Computed values

compound; symmetry; theory; result
MoTa3C4; Pm-3m; optB88-vdW; "conventional cell volume (Z = 1) 88.79 Å³; volume per atom 11.10 Å³"
Os2NbB6; Cmcm; DFT-r2SCAN; "conventional cell volume (Z = 4) 336.6 Å³; volume per atom 9.350 Å³"
GeSn2N4; P2_1/m; r2SCAN+D3(BJ); "conventional cell volume 210.7 Å³; number of atoms in the cell 14"
ZnSr2Te2F2; P-4m2; WC; "conventional cell volume 163.5 Å³; number of atoms in the cell 7"
La3Ge6N11; P4bm; DFT-r2SCAN; "conventional cell volume 568.0 Å³; number of formula units Z 2"
gamma-anhydrous calcium sulfate; P6_222; r2SCAN+rVV10; "conventional cell volume 262.3 Å³; number of atoms in the cell 18"
Ga2PAs; P3m1; DFT-PBE; "conventional cell volume 90.39 Å³; number of formula units Z 1"
CsCl-type SrTe; Pm-3m; DFT-r2SCAN; "conventional cell volume (2 atoms) 67.97 Å³; volume per atom 33.98 Å³"
InIBr2Cl2; C2/m; rev-vdW-DF2; "conventional cell volume (Z = 2) 383.2 Å³; volume per atom 31.93 Å³"
HfAgBaNaS4; I-4; WC; "conventional cell volume 400.4 Å³; number of atoms in the cell 16"
SiH3I; Pmn2_1; CHGNet 0.3.0+D3(BJ) (machine-learned potential); conventional cell volume (10 atoms) 166.2 Å³
Mn4FeGe3; P-31m; DFT-r2SCAN; "conventional cell volume 222.1 Å³; number of formula units Z 2"
Sb2Te3; C2/m; rVV10; conventional cell volume (10 atoms) 348.4 Å³
Pb3CdSSeTe2; Cm; PET-MAD-S 1.6 (machine-learned potential); conventional cell volume (Z = 2) 512.8 Å³
Sn3SeS5; R3; PET-OMAD-S+D3(BJ) (machine-learned potential); "conventional cell volume (hexagonal axes) 579.9 Å³; number of atoms in the cell 27; volume per atom 21.48 Å³"
LuK3Cl6; R3; DFT-PBE; "conventional cell volume (hexagonal axes) 999.6 Å³; number of atoms in the cell 30; volume per atom 33.32 Å³"
scandium thiophosphate; P-1; rVV10; conventional cell volume (Z = 2) 266.5 Å³
ordered In0.5Al0.5As0.5Sb0.5; R3m; SevenNet-l3i5+D3(BJ) (machine-learned potential); conventional cell volume (hexagonal axes, 12 atoms) 347.1 Å³
Bi2Ni; C2/m; DFT-PBEsol; "conventional cell volume 276.2 Å³; number of atoms in the cell 12"
TbBa2SbO6; Fm-3m; DFT-PBEsol; "conventional cell volume (Z = 4) 598.2 Å³; volume per atom 14.96 Å³"
Ni4MnRe4As2TeO28; P312; r2SCAN+U+rVV10; "conventional cell volume (40 atoms) 488.8 Å³; volume per atom 12.22 Å³"
B1 hafnium(III) nitride; -; DFT-r2SCAN; "conventional cell volume 91.83 Å³; number of atoms in the cell 8"
zinc-blende cadmium(II) selenide; F-43m; r2SCAN+rVV10; "conventional cell volume 227.3 Å³; number of formula units Z 4"
caesium hexafluoroosmate(V); R-3m; WC; "conventional cell volume (hexagonal axes) 454.7 Å³; number of formula units Z 3"